DFT results

* V$_2$SiO$_7$ [Pa-3, cubic], N$_\text{i}$ defect: DFT (r2SCAN) (remark: with one O atom pushed out of its site) ΔV on adding one N atom 2.8 Å³